Q: What does r2SCAN+rVV10 give for NaScPuCl6 (space group P-31c)?
A: The scandium site moment is 0.28 μB and the plutonium site moment is 5.13 μB.

Task: estimate the hybrid DFT (HSE06) result for a Si-on-Ga substitution in Sr₅Ga₆O₁₄ (space group P2₁/c, monoclinic) (Wyckoff position 4e at (0.39, 0.06, 0.21)).
Answer: ε(0/+) − E_v 4.72 eV and E_c − ε(0/+) 0.04 eV

Q: What does r2SCAN+U give for Li₃Ti₂V₂O₈ (space group C2/m, monoclinic)?
A: The mean atomic volume is 10 Å³ per atom.

Q: What does hybrid DFT (HSE06) give for TlSrPO₄ (space group P2₁/m, monoclinic)?
A: The calculated E_g^dir is 5.50 eV, the calculated energy gap including spin-orbit interaction is 5.27 eV and the calculated smallest direct gap including spin–orbit coupling (SOC) is 5.28 eV.

Task: estimate the r2SCAN+rVV10 result for KCrP2Se5S2 (space group C2).
Answer: formation energy -0.6 eV atom⁻¹

Q: What does r2SCAN+rVV10 give for La₄AuAsS₂ (space group P2/m, monoclinic)?
A: The color coordinate L* is 53, the CIELAB a* is 5, the b* is -4 and the C* is 6.

Task: estimate the hybrid DFT (HSE06) result for C16H16ClMnN2O3 (space group P21).
Answer: calculated energy band gap 3.0 eV

Q: What does DD-RSH-CAM give for a Sr vacancy defect in Sr₆Sc₂Al₄O₁₅ (space group C2, monoclinic) (Wyckoff 4c, x = 0.16, y = 0.55, z = 0.97)?
A: The ε(0/2+) − E_v is 1.80 eV, the E_c − ε(0/2+) is 5.66 eV, the ε(2-/0) − E_v is 2.36 eV and the E_c − ε(2-/0) is 5.10 eV.

Task: estimate the DFT (r2SCAN) result for NbRuRhGa (space group I-4m2).
Answer: elastic stiffness C11 317 GPa, elastic stiffness C12 198 GPa, elastic stiffness C13 193 GPa, elastic stiffness C33 339 GPa, elastic stiffness C44 103 GPa and elastic stiffness C66 153 GPa

Task: estimate the r2SCAN+D4 result for an atomically thin sheet of CeH₂P₂O₆ (space group P-3m1, trigonal) (1-layer slab).
Answer: cleavage energy E_cl 0.2 J/m²

Task: estimate the DFT (r2SCAN) result for LaMg₄Ir (space group Pmma, orthorhombic).
Answer: bulk modulus 51 GPa

Task: estimate the DFT-PBEsol result for Hg₈S₆SeTe (space group R3m, rhombohedral).
Answer: formation energy -0.2 eV atom⁻¹

Q: What does r2SCAN+rVV10 give for Y7C2NI12 (space group P-1)?
A: The formation energy relative to the convex hull is 0.0 meV per atom, the energy of cohesion is 4.64 eV atom⁻¹, the volumetric mass density is 4.80 g/cm^3 and the formation energy with SOC is -1.528 eV atom⁻¹.

Task: estimate the r2SCAN+rVV10 shifted to the HSE06 gap result for Cs₃Ca₂Br₇ (space group I4/mmm, tetragonal).
Answer: RI (long-wavelength limit) 1.70, clamped-ion dielectric permittivity ε(∞) 2.90, real part of the complex refractive index at 589 nm 1.73, Δn(λ → ∞) 0.005, Δn at 589 nm 0.005 and V_d 36

Q: What does DFT (r2SCAN) give for Ba₃Pt₇B₂ (space group R-3m, rhombohedral)?
A: The bare intraband plasma frequency ħω_p is 2.96 eV, the smallest eigenvalue of the unscreened plasma frequency tensor is 2.34 eV, the energy of the lowest plasmon mode is 12.04 eV, the LSPR quality factor −ε′/ε″ (λ = 633 nm) is 0.05, the fraction of incident sunlight absorbed by an opaque specimen is 45 % and the daylight transmission at 10 nm thickness is 31 %.

Task: estimate the DFT (r2SCAN) result for YPdCu (space group P-6m2, hexagonal).
Answer: mean Bader charge on yttrium atoms 1.76 e, mean Bader charge on palladium atoms -1.23 e and mean Bader charge on copper atoms -0.53 e

Task: estimate the DFT (r2SCAN) result for Sr2Ge3O8 (space group C2/m).
Answer: wavenumber of the highest-lying longitudinal polar phonon 737 cm^-1

Task: estimate the DFT (r2SCAN) result for a (0 0 1)-oriented HfSnO₄ surface (space group Pmc2₁, orthorhombic).
Answer: surface formation energy 1.0 J/m²

Task: estimate the hybrid DFT (HSE06) result for Zr₂Fe₅SiB₂ (space group Pm, monoclinic).
Answer: calculated energy band gap 0.0 eV

Task: estimate the rev-vdW-DF2 result for SiS2 (space group I4/mcm).
Answer: conduction-band effective mass 0.76 m_0

Q: What does DFT (r2SCAN) give for AgScSbS₄ (space group Imma, orthorhombic)?
A: The 4d orbital population per Ag atom (occupied states) is 9.8, the Ag 4d-band center vs. E_F (occupied states) is -3.38 eV, the 3d orbital population per Sc atom (occupied states) is 1.6, the 5s orbital population per Sb atom (occupied states) is 1.7, the Sb 5s-band center vs. E_F (occupied states) is -9.21 eV and the 5p orbital population per Sb atom (occupied states) is 2.3.

Task: estimate the r2SCAN+rVV10 result for FeRh(111) deposited on hexagonal La(0001).
Answer: work of separation 3.80 J/m², d_min (film–substrate) 2.60 Å and V_CPD 1.19 eV

Q: What does r2SCAN with HSE06 band edges give for interstitial Si in Al₂SiO₅ (space group Pnnm, orthorhombic)?
A: The ε(2+/4+) − E_v is 1.52 eV, the E_c − ε(2+/4+) is 5.31 eV, the ε(+/2+) − E_v is 4.66 eV, the E_c − ε(+/2+) is 2.17 eV, the ε(0/+) − E_v is 4.87 eV and the E_c − ε(0/+) is 1.95 eV.

Task: estimate the hybrid DFT (HSE06) result for ZnNi₄O₈ (space group R-3m, rhombohedral).
Answer: size of the largest magnetic moment inside any nickel atomic sphere 1.71 μB

Q: What does PET-MAD-S 1.6 (machine-learned potential) give for NaClF (space group I4/mmm, tetragonal) ((110) plane strained biaxially by +1.6%, remaining dimensions unchanged)?
A: The strain energy E_s is 1.842 meV per atom and the avg. in-plane stress (+ = tension) is 1.030 GPa.

Q: What does DFT (r2SCAN) give for LaCrN2 (space group Cmce)?
A: The mean Bader charge on lanthanum atoms is 1.79 e, the mean Bader charge on chromium atoms is 1.37 e and the mean Bader charge on nitrogen atoms is -1.58 e.

Task: estimate the r2SCAN+rVV10 result for Cs₃LaI₆ (space group P4₂/m, tetragonal).
Answer: rms vibrational amplitude of cesium along a single axis at T = 0 K 0.056 Å, rms vibrational amplitude of lanthanum along a single axis at T = 0 K 0.042 Å and rms vibrational amplitude of iodine along a single axis at T = 0 K 0.055 Å

Q: What does DFT (r2SCAN) give for Ni₂RhZn₄ (space group I4/mmm, tetragonal)?
A: The maximum ρλ over the transport axes is 18.7 ×10⁻¹⁶ Ω m².

Task: estimate the SevenNet-l3i5+D3(BJ) (machine-learned potential) result for Sc₃HF₂Br₃I₃ (space group Cm, monoclinic).
Answer: mean atomic volume 22 Å³ per atom

Task: estimate the PET-OMAD-S (machine-learned potential) result for Ba2RhNbO6 (space group Fm-3m).
Answer: mean atomic volume 13 Å³ per atom

Task: estimate the hybrid DFT (HSE06) result for AuCrGeSe₃ (space group Cmcm, orthorhombic).
Answer: calculated energy band gap 0.8 eV

When NpOs2 (Fd-3m) is measured, the band gap is 0 eV (a metal, no gap).
Task: estimate the DFT (r2SCAN) result for NpOs₂ (space group Fd-3m, cubic).
Answer: calculated energy band gap 0.0 eV